Computed values

Compound; Symmetry; Theory; D(E) averaged from about 0.4 eV below to about 0.4 eV above E_F [states/eV per atom]
AgCu2; I4/mmm; DFT-LDA; 0.279
Zr5Sn3P; P63/mcm; BEEF-vdW; 0.536